Calculated properties

- cubic AlAs(110)/antiperovskite Na3OCl(100) stack: r²SCAN+rVV10 with HSE06 band edges hole barrier from AlAs into Na3OCl 1.21 eV, electron barrier from Na3OCl into AlAs -0.47 eV
- CsCd4P3 (P4/mmm): GGA-PBEsol Debye temperature (elastic) 203.0 K
- Co2NiAl3 (C2/m, #12): r²SCAN mean density of states in a window of roughly ±0.2 eV centred on E_F 0.431 states/eV per atom
- MnPd3Cu4 (I4/mmm, #139): r²SCAN Mn 3d projected DOS at the Fermi level (states/eV per Mn atom) 0.23, Pd 4d projected DOS at the Fermi level (states/eV per Pd atom) 0.35, Cu 3d projected DOS at the Fermi level (states/eV per Cu atom) 0.14
- amorphous Co70Ga20B10: r²SCAN (remark: a learned potential made the glass; some cells are partly ordered; this method failed its lab check) κ_L(300 K) 0.98 W m⁻¹ K⁻¹
- MgScRhO4 (Imma, #74): r²SCAN static ε_r 12
- BaAl2As2 (P21/c, #14), electrons: r²SCAN with spin–orbit coupling S at carrier concentration 1e+18 cm⁻³ and T = 300 K -514 uV/K, S at carrier concentration 1e+19 cm⁻³ and T = 300 K -321 uV/K, S at carrier concentration 1e+20 cm⁻³ and T = 300 K -154 uV/K, S at carrier concentration 1e+21 cm⁻³ and T = 300 K -47 uV/K
- NiCrO4 (Cmcm, #63), temp. 300 K: r²SCAN+U 50% quantile of the κ_L-weighted phonon frequency distribution 81 cm-1, 90% quantile of the κ_L-weighted phonon frequency distribution 180 cm-1
- ZnMn2Te4 (Fd-3m), (110) surface, ending in half a plane of Te over Mn: r²SCAN+rVV10 work function φ 5.0 eV
- (In2O3)0.316(SnO2)0.447(SiO2)0.237 glass: r²SCAN+rVV10 (remark: a learned potential made the glass) mass density 5.979 g/cm³, Young's modulus of elasticity 105.533 GPa, mean coordination of the cations 5.423, average bond length 2.053 Å, formation energy per atom (E_form) -1.991 eV/atom
- Au4GaSn2Sb (P2/m, #10): HSE theoretical E_gap with SO coupling 0.00 eV
- cubic perovskite CsCaCl3 (Pm-3m, #221): rVV10 formation enthalpy -2.5 eV/atom
- BaH2SiP4O14 (P-1, #2), temp. 300 K: r²SCAN 50% quantile of the κ_L-weighted phonon frequency distribution 77 cm-1, 90% quantile of the κ_L-weighted phonon frequency distribution 456 cm-1
- Ga5Al3Sb8 (R3m, #160): HSE formation enthalpy -0.3 eV/atom
- CuMnVO4 (Cmcm, #63): r²SCAN+U and HSE06 static ε_r 16
- Si40N40O20 glass (at.%), holes trapped by the film itself, average over sites: HSE (remark: this method missed its lab check in oxides; a learned potential made the glass) vertical CTL (+2 → +1) vs. VBM 3.78 eV, vertical charge transition level below the CBM, charge +2 to +1 1.03 eV, vertical CTL (+1 → 0) vs. VBM 1.60 eV, vertical charge transition level below the CBM, charge +1 to 0 3.09 eV
- GeO2 (I41/amd, #141): LDA min. optical phonon freq. at Γ (imag. as negative) 195.2 cm-1
- (001)-oriented NbCrTe5 surface (P21/m, #11), 20.1-Å-thick slab: HSE theoretical VBM–CBM gap 0.0 eV
- LuSiNO2 (Imma, #74): r²SCAN m_e* 0.55 m_e
- YScAu2Ge2 (P3m1, #156): BEEF-vdW average volume per atom 20 Å³/atom
- Sn3W(PO4)6 (R3), at 300 K: r²SCAN 50% quantile of the κ_L-weighted phonon frequency distribution 52 cm-1
- Mo(110) in contact with CaTiO3(001) (orthorhombic perovskite type): r²SCAN+rVV10 with HSE06 band edges Schottky barrier height for electrons 0.0409 eV
- AgZn2GaS4 (I-42m, #121): r²SCAN static ε_r 9
- GdIr3B2 (P6/mmm): r²SCAN net magnetization 1.2 μ_B/atom
- HfP2O7 (Pa-3): r²SCAN convex hull distance ΔE_hull 18 meV/atom, cohesive energy E_c 6.17 eV/atom, ρ 3.91 g/cm³, DFT+SOC formation energy -2.866 eV/atom; vs observed: density 4.278 g/cm³ (X-ray)
- TaNbAuC (R3m, #160): r²SCAN free-carrier plasma frequency 4.95 eV, √⟨v_F²⟩ 4.66 ×10⁵ m/s, product of electrical resistivity ρ and carrier mean free path λ 9.80 ×10⁻¹⁶ Ω m², ω_p,min 4.49 eV, maximum plasma frequency 5.16 eV, ρλ along the most favorable axis 8.88 ×10⁻¹⁶ Ω m²
- Mn2Ge3O8 (C2/m, #12): r²SCAN+U mean force-constant self-term for Mn 139 N/m, mean force-constant self-term for Ge 446 N/m, mean force-constant self-term for O 250 N/m
- NaGaSe2 (I-42d, #122): PET-MAD-S 1.6 (machine-learned potential) average volume per atom 26 Å³/atom
- La4CoAg (C2/c, #15): r²SCAN V_zz at the Co nucleus -7.01 ×10²¹ V/m², electric field gradient asymmetry η at the cobalt nucleus 0.99, Co quadrupolar coupling constant C_Q (absolute value) 71.2 MHz, highest zero-field quadrupole resonance frequency of the Co nuclei 13.6 MHz, V_zz at the Ag nucleus -2.90 ×10²¹ V/m², electric field gradient asymmetry η at the silver nucleus 0.79
- CaTa6O12 (Imm2, #44): r²SCAN, from the optical spectrum intraband plasma energy ħω_p 1.72 eV
- (HfO2)0.551(SrO)0.368(La2O3)0.081 glass: r²SCAN+rVV10 (remark: a learned potential made the glass) harmonic vibrational heat capacity per unit mass at 500 K 0.354 J/g·K, harmonic vibrational heat capacity per unit mass at 600 K 0.363 J/g·K
- IrAs3O9 (P-1): r²SCAN theoretical smallest direct band-gap energy E_g,dir 1.46 eV, theoretical E_gap with SO coupling 1.23 eV